Calculated properties

At the MACE-MPA-0 (machine-learned potential) level, berlinite AlPO₄ shows a unit cell volume (Z = 3) of 251.2 Å³.
According to PET-OMat-S (machine-learned potential), MnTl₂Br₂Cl₄ (I4/mmm, no. 139) has a conventional cell volume of 521.0 Å³, a number of atoms in the cell of 18 and a volume per atom of 28.94 Å³.
According to r²SCAN+D3(BJ)-ATM, Y2CdMgAs2O2 (P-4m2) has a unit-cell volume of 147.1 Å³ and a number of atoms in the cell of 8.
According to HSE06, Sr₂Ge₃O₈ (C2/m, no. 12) has a conventional cell volume of 327.3 Å³ and a number of atoms in the cell of 26.